* beta-cristobalite SiO$_2$ (I$\bar{4}$2d, #122), (001) in-plane biaxial strain of -3%: r2SCAN energy relative to the unstrained structure 4.320 meV per atom, direction-averaged in-plane stress σ$_{ip}$ (positive for tension) -1.222 GPa
* SrNi3P3 (Pm-3n): r2SCAN formation energy -0.68 eV per atom
* CeRhTl$_5$ (P4/mmm, #123): r2SCAN V/N 25.5 Å³/atom
* W$_2$S$_3$Se (Cm, #8), two-dimensional structure, 3-layer slab: PET-MAD-S 1.6+D3(BJ) (machine-learned potential) energy of cleavage 0.56 J/m^2